DFT results

At the PBEsol+DMFT level, Sc2NiAg (P4/mmm) shows a Sommerfeld coefficient γ of 7.580 mJ/(mol K²).